At the HSE level, the Mn_Ga defect in melt-quenched amorphous InGaZnO4 (remark: this method failed its lab check; a learned potential made the glass; often metastable) shows a standard deviation over sites of the 0/-1 transition level above the valence band edge of 0.31 eV.

At the HSE level, Os on Si's site in amorphous SiO2 (remark: this method failed its lab check; a learned potential made the glass; HSE06 spreads holes too much in silica) shows a standard deviation over sites of the +2/+1 transition level above the valence band edge of 0.13 eV, a standard deviation over sites of the +1/0 transition level above the valence band edge of 0.28 eV, a standard deviation over sites of the 0/-1 transition level above the valence band edge of 0.20 eV and a standard deviation over sites of the -1/-2 transition level above the valence band edge of 1.00 eV.

At the HSE level, a sulfur-for-oxygen substitution in a-O66.67Ge33.33 (remark: this method failed its lab check; a learned potential made the glass) shows a standard deviation over sites of the +2/+1 transition level above the valence band edge of 0.62 eV, a standard deviation over sites of the +1/0 transition level above the valence band edge of 0.30 eV and a standard deviation over sites of the +2/0 transition level above the valence band edge of 0.35 eV.

According to HSE, a hydrogen-for-oxygen substitution in a-O60La40 (remark: this method failed its lab check; a learned potential made the glass) has a standard deviation over sites of the +1/0 transition level above the valence band edge of 0.23 eV.

According to HSE, an iodine-for-oxygen substitution in a-O62.5Al25Hf12.5 (remark: this method failed its lab check; a learned potential made the glass; the carrier often lies away from the defect) has a standard deviation over sites of the +1/0 transition level above the valence band edge of 0.47 eV.

At the HSE level, V on Al's site in amorphous Al2O3 (remark: this method failed its lab check; a learned potential made the glass) shows a standard deviation over sites of the +2/+1 transition level above the valence band edge of 0.47 eV, a standard deviation over sites of the +1/0 transition level above the valence band edge of 0.50 eV and a standard deviation over sites of the 0/-1 transition level above the valence band edge of 0.32 eV.